| compound | symmetry | theory | nearest-neighbour Gd–O distance [Å] | nearest-neighbour Nd–O distance [Å] | nearest-neighbour Cu–S distance [Å] |
|---|---|---|---|---|---|
| Cu₂GdNdO₂S₂ | #99 | r²SCAN | 2.26 | 2.32 | 2.38 |